Computed values

Formula, Space group, Method, Result
C₈H₁₄N₄OS, "P1̄, no. 2", r2SCAN+rVV10, quadrupole coupling size (S) 36.5 MHz; highest NQR line (S) 20.5 MHz
Cs2NaLuCl6 double perovskite, Fm-3m, DFT-PBEsol, lowest optical phonon at the zone centre (negative if imaginary) 12.50 cm⁻¹